Calculated properties

Mo-Ru-Al compound MoRu3Al2 [Cmmm] by r2SCAN → phonon-limited resistivity at 300 K 19 μΩ cm
rubidium calcium plutonium chloride (RbCaPu2Cl8) [P2/m] by r²SCAN+rVV10 → volume 31 Å³/atom
GaN/amorphous Si0.6Nb0.4O2.2 interface by dielectric-dependent PBE0 (remark: a learned potential made the glass) → theoretical insulator gap 6.666 eV
Ta-Rh compound Ta5Rh [C2/m] by r2SCAN → mean Bader charge (Ta) 0.28 e, mean Bader charge (Rh) -1.38 e